Computed values

CuHo2KSe4 (Cmcm) | r²SCAN (remark: 4f moments left out) | total magnetic moment 0.00 μB per formula unit
B1 magnesium telluride | HSE06 | total magnetic moment 0.00 μB per formula unit
AgP2 (P21/c) | HSE06 | total magnetic moment 0.00 μB per formula unit
Sn8Sr7NaF48 (Fm-3m) | r2SCAN0 (remark: the magnetic order is undecided) | total magnetic moment 1.00 μB per formula unit
Ni6ZnGe (P4/mmm) | BEEF-vdW (remark: another spin order may be lower) | total magnetic moment 1.48 μB per formula unit
Mn3Ge5Br16 (C2/m) | r²SCAN (remark: the magnetic order is undecided) | total magnetic moment 5.00 μB per formula unit
AgLi5O4 (I-4) | r2SCANh | total magnetic moment 0.00 μB per formula unit
RhFe3 (Fm-3m) | WC | total magnetic moment 8.95 μB per formula unit
NbTi3C2N2 (Pmm2) | r2SCAN-L (remark: another spin order may be lower) | total magnetic moment 1.54 μB per formula unit
V10BaS16 (P-1) | r²SCAN | total magnetic moment 7.86 μB per formula unit
BiReO4 (Cmcm) | r²SCAN | total magnetic moment 0.00 μB per formula unit
ZnAl2SiAs4 (I-4) | r2SCAN+rVV10 | total magnetic moment 0.00 μB per formula unit
Pt2TeCl2 (Ibam) | r2SCAN+rVV10 | total magnetic moment 0.00 μB per formula unit
Cu2LiSi (Fm-3m) | PBE | total magnetic moment 0.00 μB per formula unit
ZnCo7 (Fm-3m) | r²SCAN | total magnetic moment 12.51 μB per formula unit
NiCoFe14 (I4/mmm) | PBEsol (remark: another spin order may be lower) | total magnetic moment 35.51 μB per formula unit
KCdAu3C6N6 (P312) | r2SCANh | total magnetic moment 0.00 μB per formula unit
CrCaBaF7 (P2/c) | r2SCAN+U | total magnetic moment 3.0 μB per formula unit
Mg3SbN (Pm-3m) | r2SCANh | total magnetic moment 0.00 μB per formula unit
PaLiRbS3 (Cmcm) | r2SCAN+rVV10 | total magnetic moment 0.00 μB per formula unit
Ba8PdAs2 (C2/m) | r²SCAN | total magnetic moment 1.39 μB per formula unit
V2ZrNa3Se6 (C2/m) | r²SCAN | total magnetic moment 0.00 μB per formula unit
MnFe2O4 (Mn ferrite) (R3m) | HSE06 | total magnetic moment 5.00 μB per formula unit
CrCu2Se4 (Ama2) | rev-vdW-DF2 (remark: another spin order may be lower) | total magnetic moment 0.97 μB per formula unit
Au4U (I4/m) | r²SCAN | total magnetic moment 0.00 μB per formula unit
WFe4Ru (F-43m) | r²SCAN | total magnetic moment 9.94 μB per formula unit
Cs3CaNp2O9 (P3m1) | r2SCAN+U | total magnetic moment 1.00 μB per formula unit
ZnCu2MgO4 (Pmm2) | LDA | total magnetic moment 0.00 μB per formula unit
ThUTe (P4mm) | r2SCAN+rVV10 | total magnetic moment 0.0 μB per formula unit
SnLiN (R3m) | r²SCAN | total magnetic moment 0.00 μB per formula unit
LaCuOTe (lanthanum copper oxytelluride) (P4/nmm) | r²SCAN | total magnetic moment 0.00 μB per formula unit
MnK2O3 (C2/c) | r2SCAN+U | total magnetic moment 0.00 μB per formula unit